Computed values

Calculations on CeBi3S6 (P2_1/m) with r2SCAN+rVV10 yield a sizes of spin moments (with spin-orbit coupling, Ce) of 0.95 μB.

Calculations on CsFe2AuBr8 (C2/m) with r2SCAN+U+rVV10 yield a sizes of spin moments (with spin-orbit coupling, Fe) of 3.85 μB.

With r2SCAN+U, we obtain for Sr2GaUO6 (P2_1/c) a sizes of spin moments (with spin-orbit coupling, U) of 0.83 μB.

Calculations on LiBa3IrO6 (C2/c) with r²SCAN yield a sizes of spin moments (with spin-orbit coupling, Ir) of 0.73 μB.

Calculations on Fr2TlCoF6 (Immm) with r2SCAN+U yield a sizes of spin moments (with spin-orbit coupling, Co) of 3.13 μB.

With r²SCAN, we obtain for Fe3Rh4Sn (P4/mmm) a sizes of spin moments (with spin-orbit coupling, Rh) of 0.21 μB and a net spin moment (with spin-orbit coupling) of 3.92 μB per formula unit.

With r2SCAN+U+rVV10, we obtain for NaTl2TiI6 (P1) a sizes of spin moments (with spin-orbit coupling, Ti) of 0.96 μB and a net spin moment (with spin-orbit coupling) of 1.00 μB per formula unit.

With r²SCAN, we obtain for Rb2SrOs2O7 (I4/mmm) a sizes of spin moments (with spin-orbit coupling, Os) of 0.98 μB.